Computed values

MACE-MPA-0 (machine-learned potential) run on lead hafnium zirconium oxide (Pb3HfZr2O9) (space group P3m1) finished: cell volume = 226.6 Å³, number of formula units Z = 1, volume per atom = 15.11 Å³
PET-OMat-S (machine-learned potential) run on sodium strontium yttrium selenide (Na3SrYSe4) (space group P-43m) finished: volume of the unit cell (Z = 1) = 296.3 Å³
optPBE-vdW run on intermetallic Ca2Mg3Au (space group R-3m) finished: cell volume V (hexagonal axes) = 454.5 Å³, number of atoms in the cell = 18
MACE-MPA-0 (machine-learned potential) run on intermetallic CrRhAu (space group P4/nmm) (remark: not the ground state) finished: unit cell volume = 93.00 Å³, number of atoms in the cell = 6
GGA-PBE run on Sc2Ir3Sn3 (space group P63/mcm) finished: cell volume = 315.5 Å³, number of atoms in the cell = 16
HSE run on chalcopyrite zinc silicon arsenide (space group I-42d) finished: unit cell volume (16 atoms) = 346.6 Å³
optB86b-vdW run on lanthanum nitride (La2N) (space group R-3m) finished: volume of the unit cell (hexagonal axes, Z = 3) = 230.4 Å³
GGA-PBEsol run on Bi6S2Te7 (space group C2/m) finished: unit cell volume = 964.9 Å³, number of formula units Z = 2, volume per atom = 32.16 Å³
optB86b-vdW run on CuTe2F (space group P21/c) finished: unit cell volume = 385.3 Å³, number of formula units Z = 4
r²SCAN run on yttrium indium nitride (Y3InN4) (space group Pm-3m) finished: unit cell volume = 114.0 Å³, number of atoms in the cell = 8, volume per atom = 14.25 Å³
vdW-DF-cx run on Tl2TeBr6 (space group P4/mnc) finished: conventional cell volume = 579.1 Å³, number of formula units Z = 2
r²SCAN run on KFeBr3 (space group Pnma) finished: cell volume V (20 atoms) = 557.4 Å³, volume per atom = 27.87 Å³